Simulation summary

* AlCuIn4Te8 (P-42m, No. 111): PET-OMat-S (machine-learned potential) elastic constant C44 19.23 GPa, Poisson's ratio (Hill average) 0.256, longitudinal speed of sound in a polycrystal 2.780 km/s, transverse speed of sound in a polycrystal 1.591 km/s, elastic Debye temperature 160.4 K
* V4Rh (C2/m), (31-1) surface: r²SCAN surface energy 3.04 J/m²
* wurtzite GaN, molybdenum in an interstitial position: HSE (remark: further charges may be stable) zero phonon line (electron capture at charge +3) 1.61 eV, relaxation energy (electron capture at charge +3) 0.63 eV, mean phonon energy (electron capture at charge +3) 66 meV, lower bound on the Huang Rhys factor (electron capture at charge +3) 9.6, classical barrier to nonradiative capture (electron capture at charge +3) 0.38 eV, emission peak if radiative (electron capture at charge +3) 0.98 eV
* BaPdP (P63/mmc), (11-20) surface, 4.2 Å film: GGA-PBEsol work function 2.89 eV
* HfAu2Zn (Fm-3m), (110) surface: r²SCAN surface energy 1.42 J/m²
* amorphous Ge21Sb12Te67: r2SCAN with HSE06's shift (remark: a learned potential made the glass) refractive index at 1550 nm 4.724
* H2MgO6Se2 (P21/c, No. 14): r²SCAN rms displacement at 298 K (Mg, a) 0.088 Å, rms displacement at 298 K (Mg, b) 0.109 Å, rms displacement at 298 K (Mg, c) 0.098 Å, rms displacement at 298 K (H, a) 0.147 Å, rms displacement at 298 K (H, b) 0.146 Å, rms displacement at 298 K (H, c) 0.169 Å
* FeHf3Pt12 (P4/mmm, No. 123), neutral platinum antisite on the hafnium site (site 1 of 2), 32-atom simulation cell: PBEsol+DMFT largest lasting moment of a d shell in the paramagnet 2.959 μB, largest instantaneous moment of a d shell 3.063 μB
* crystalline Hf3W gate electrode on HfO2, interfacial oxygen 2 nm⁻²: r²SCAN (remark: a learned potential made the glass) work function of the parted electrode 3.566 eV, unrelaxed work of separation 3.548 J/m²
* tetragonal S2Si, (112) surface plane, terminated by half a plane of S, with Si beneath, from the bulk band edges: r²SCAN surface ionization energy 6.86 eV
* BCu2GaSe4 (I-4, No. 82), electron carriers: r2SCAN with spin–orbit coupling Seebeck coefficient at 300 K (doping 1e+18 per cm³) -244 μV/K, Seebeck coefficient at 300 K (doping 1e+19 per cm³) -91 μV/K, Seebeck coefficient at 300 K (doping 1e+20 per cm³) -61 μV/K
* Ba4Ag3Au (Pm): r²SCAN shear modulus 12.2 GPa, Young's modulus 31.8 GPa, Poisson ratio 0.30, density 6.27 g/cm³, hydrostatic bulk modulus 25.8 GPa, universal anisotropy index 0.17